Q: What does r2SCAN give for PdPtAuBi (F-43m)?
A: The absorption cross section per unit volume of a small sphere in water from 400 to 700 nm is 14 μm²/μm³ and the absorption cross section per unit volume of a small sphere in water from 700 to 1350 nm is 6.3 μm²/μm³.

Q: What does r2SCAN+U give for CeAl(BO3)2 (R-3)?
A: The distance between the nearest boron and oxygen atoms is 1.37 angstrom, the distance between the nearest aluminum and oxygen atoms is 1.91 angstrom and the distance between the nearest cerium and oxygen atoms is 2.45 angstrom.

Task: estimate the r2SCAN+rVV10 result for Rb2HgSe (Fm-3m).
Answer: average net Bader charge per Rb atom 0.76 e, average net Bader charge per Hg atom -0.16 e and average net Bader charge per Se atom -1.36 e

Q: What does HSE06 give for K3Y2ScSe6 (C2/m)?
A: The computed minimum direct energy gap is 3.18 eV, the computed E_g (with SOC) is 2.45 eV and the computed direct gap E_g,dir with spin-orbit coupling included is 3.14 eV.

Q: What does r2SCAN give for Ca11Fe2N10 (Cm)?
A: The per-axis rms displacement of Ca atoms from equilibrium at 298 K is 0.094 angstrom, the per-axis rms displacement of Fe atoms from equilibrium at 298 K is 0.076 angstrom and the per-axis rms displacement of N atoms from equilibrium at 298 K is 0.098 angstrom.

Task: estimate the r2SCAN result for AuInCr4S8 (F-43m) (calculated at 300 K).
Answer: median phonon MFP for thermal transport 11 nm, v_median of heat-carrying phonons 2.1 km s⁻¹ and median relaxation time τ of the heat carriers 6.1 ps

Task: estimate the r2SCAN result for HfCu2 (Cmme) (spin polarisation off).
Answer: crystal density 11.36 g/cc, E_coh 4.85 eV atom⁻¹ and electronic DOS g(E_F) 0.538 per eV per atom

Q: What does r2SCAN give for Sr2Bi3V3O14 (P-1)?
A: The Bi 6s electron count per atom (filled states) is 1.7, the Bi 6s-band center vs. VBM (occupied states) is -7.78 eV, the Bi 6p electron count per atom (filled states) is 1.3, the Bi 6p-band center vs. VBM (occupied states) is -3.41 eV, the V 3d electron count per atom (filled states) is 3.0 and the V 3d-band center vs. VBM (occupied states) is -3.22 eV.

Task: estimate the r2SCAN with HSE06 band edges result for a Sb-on-Te substitution in BiGaTeO6 (P312).
Answer: acceptor level (1-/0) above E_v 0.01 eV and acceptor level (1-/0) below E_c 3.57 eV

Q: What does r2SCAN give for the (010) Ca2Ni3 surface (Cmce) (terminated by Ca over Ni)?
A: The surface energy σ is 0.88 J/m^2.

Q: What does r2SCAN give for silver tetrathioarsenate (I-42m)?
A: The ab-plane hole mass is 0.95 m₀ and the hole effective mass along the c axis is 1.7 m₀.

Task: estimate the r2SCAN result for Ba5Mg4Ga4 (I4/m).
Answer: ω_p 2.14 eV, Fermi-surface rms average of v_F 2.78 ×10⁵ m/s, product of resistivity and mean free path 32.5 ×10⁻¹⁶ Ω m², min. plasma freq. 1.92 eV, largest principal plasma frequency 2.52 eV and ρ_0λ along the best axis 24.1 ×10⁻¹⁶ Ω m²